1. Nb₃Pd in Cmmm: PBEsol+DMFT electronic heat capacity coefficient 8.324 mJ/(mol K²)
2. NbRuNiCu in Pmmm: PBEsol+DMFT electronic heat capacity coefficient 2.192 mJ/(mol K²)
3. LaPdPtGe2 in F222, I-4m2 order: PBEsol+DMFT electronic heat capacity coefficient 6.480 mJ/(mol K²)
4. FeCoSi₂ in C2/m: PBEsol+DMFT electronic heat capacity coefficient 14.808 mJ/(mol K²)
5. tetragonal rutile VO₂, applied [001]–[100] shear of +1.5%: PBEsol+DMFT electronic heat capacity coefficient 20.502 mJ/(mol K²)
6. Ta₂MoAl₈Ni in P3m1: PBEsol+DMFT electronic heat capacity coefficient 6.07 mJ/(mol K²)
7. TaNb2MoCo8 in P3m1, at 2.5 GPa: PBEsol+DMFT electronic heat capacity coefficient 65.20 mJ/(mol K²)
8. NiAs-type TiTe: PBEsol+DMFT electronic heat capacity coefficient 6.288 mJ/(mol K²)
9. SrRu₂O₆ in P3̄1m: PBEsol+DMFT electronic heat capacity coefficient 9.585 mJ/(mol K²)
10. CoNiRu₄ in P4/mmm: PBEsol+DMFT electronic heat capacity coefficient 23.706 mJ/(mol K²)
11. NiCo₂GeSi₂ in P4mm: PBEsol+DMFT electronic heat capacity coefficient 16.086 mJ/(mol K²)
12. ordered ZrW₀.₅Mo₁.₅ in R3̄m: PBEsol+DMFT electronic heat capacity coefficient 3.801 mJ/(mol K²)